Formula  Space group  System  Method  Remark  Formation energy E$_f$ [eV]
Al$_2$Nb$_3$TiC$_2$  P3m1, #156  neutral V$_\text{C}$ center (next to 3 Nb and 3 Ti), 32-atom cell, from the pure elements  r2SCAN meta-GGA  doubtful: it includes the strain energy of another functional's geometry  3.22
ReTaS$_2$Te$_2$  Imm2, #44  neutral V$_\text{S}$ center (next to 2 Re and 1 Ta), 24-atom cell, from the pure elements  DFT (PBEsol)  -  3.83
In5As4Sb  I-4  neutral As interstitial, 30-atom cell, from the pure elements  PW91  doubtful: it includes the strain energy of another functional's geometry  2.41
TaSnS$_2$  P6$_3$/mmc, #194  neutral V$_\text{S}$ center, S-rich  r2SCAN+rVV10  -  3.70